Simulation summary

CuCoTi2 (P4/mmm); r2SCAN meta-GGA; saturation magnetization 0.018 T; spin polarization of the density of states at the Fermi level -26 %
In2CrBr4 (I4/mmm); r2SCAN+U+rVV10; saturation magnetization 0.21 T; spin polarization of the density of states at the Fermi level 100 %
NpIn2TlBr6 (R3); r2SCAN+rVV10; saturation magnetization 0.13 T
AmRa2K3O6 (C2/m); r2SCAN meta-GGA; saturation magnetization 0.19 T
Mn12O5F19 (P1); r2SCAN+U; saturation magnetization 1.47 T; spin polarization of the density of states at the Fermi level 100 %
EuBaCl2F2 (P4mm); r2SCAN meta-GGA; saturation magnetization 0.63 T
CuMnOsO6 (P-31c); r2SCAN+U; saturation magnetization 0.51 T; spin polarization of the density of states at the Fermi level 100 %
C24H32N10NiO10 (P-1); r2SCAN+rVV10; saturation magnetization 0.034 T
CuVCl4 (P2/m); r2SCAN+U+rVV10; saturation magnetization 0.18 T; spin polarization of the density of states at the Fermi level 100 %
Mo3Sr4LiO12 (Im-3m); r2SCAN+U; saturation magnetization 0.14 T
MoCd2KF8 (P2/m); r2SCAN+U; saturation magnetization 0.19 T
CeAg3Cl8 (R-3m); r2SCAN+rVV10; saturation magnetization 0.038 T; spin polarization of the density of states at the Fermi level -100 %
Ni10ZrMg (Pmmm); r2SCAN meta-GGA; saturation magnetization 0.32 T; spin polarization of the density of states at the Fermi level -49 %
Cs2PuBr4 (I4/mmm); r2SCAN+U; saturation magnetization 0.22 T
MnCrSi2 (P2_1); r2SCAN meta-GGA; saturation magnetization 0.73 T; spin polarization of the density of states at the Fermi level -77 %
EuI2F (P63/mmc); r2SCAN+rVV10; saturation magnetization 0.60 T; spin polarization of the density of states at the Fermi level 77 %
Y6AlTe2 (P-62m); r2SCAN+rVV10; saturation magnetization 0.13 T; spin polarization of the density of states at the Fermi level -32 %
Sn2YLa3 (Ibam); r2SCAN meta-GGA; saturation magnetization 0.21 T; spin polarization of the density of states at the Fermi level 39 %
UKCsCl6 (P-31c); r2SCAN+U; saturation magnetization 0.064 T
USc2Rb3Te6 (C2/m); r2SCAN+rVV10; saturation magnetization 0.082 T
AlVMn2 (Fm-3m); r2SCAN meta-GGA; saturation magnetization 0.88 T; spin polarization of the density of states at the Fermi level 12 %; vs measured: saturation moment per atom 0.455 μB (L2_1)
Mn2VTa (Pmma); r2SCAN meta-GGA; saturation magnetization 0.10 T; spin polarization of the density of states at the Fermi level 4 %
IrCaSr3O6 (R-3c); r2SCAN meta-GGA; saturation magnetization 0.074 T
K2NaO8 (P-1); r2SCAN meta-GGA; saturation magnetization 0.34 T